Calculated properties

1. cubic TiCuAl2 intermetallic [#225]: PBEsol+DMFT Sommerfeld coefficient γ 12.308 mJ/(mol K²)
2. tetragonal PtNiAgAl3 intermetallic [#99]: PBEsol+DMFT Sommerfeld coefficient γ 4.134 mJ/(mol K²)
3. cubic TiVFeCo intermetallic [#216]: PBEsol+DMFT (remark: doubtful: differences from other cells or methods may come from unequal k-meshes, smearings or other settings) Sommerfeld coefficient γ 34.024 mJ/(mol K²)
4. D019 Co3Pt(0001) [#194], 8.2 Å film: PBEsol+DMFT Sommerfeld coefficient γ 124.08 mJ/(mol K²)
5. hexagonal molybdenum vanadium sulfide (Mo3VS8) [#187], at 3 GPa: PBEsol+DMFT Sommerfeld coefficient γ 11.05 mJ/(mol K²)
6. 1T''-VTe2, 2D form, 2 layers: PBEsol+DMFT Sommerfeld coefficient γ 12.120 mJ/(mol K²)
7. tetragonal Sc2CrNi9 intermetallic [#123], +1.5% uniaxial strain along [001]: PBEsol+DMFT Sommerfeld coefficient γ 49.44 mJ/(mol K²)
8. tetragonal titanium oxide (Ti4O5) [#87]: PBEsol+DMFT Sommerfeld coefficient γ 12.249 mJ/(mol K²)
9. YFeC2 [Amm2]: PBEsol+DMFT Sommerfeld coefficient γ 13.724 mJ/(mol K²)
10. tetragonal ruthenium hafnium germanide (Ru2HfGe2) [#139]: PBEsol+DMFT Sommerfeld coefficient γ 4.070 mJ/(mol K²)
11. Cr2NiCN [Cmc21]: PBEsol+DMFT Sommerfeld coefficient γ 10.395 mJ/(mol K²)
12. TaCoIr [Cmmm]: PBEsol+DMFT Sommerfeld coefficient γ 4.188 mJ/(mol K²)
13. CoSn [P21/m]: PBEsol+DMFT Sommerfeld coefficient γ 7.898 mJ/(mol K²)
14. orthorhombic RhPtZnCd intermetallic [#47]: PBEsol+DMFT Sommerfeld coefficient γ 2.552 mJ/(mol K²)
15. Ru4FeAl3 [P4/mmm], -2.25% uniaxial strain along [001], other dimensions held: PBEsol+DMFT Sommerfeld coefficient γ 21.888 mJ/(mol K²)
16. triclinic C32H22CuN8O4S4 [#1]: PBEsol+DMFT Sommerfeld coefficient γ 41.46 mJ/(mol K²)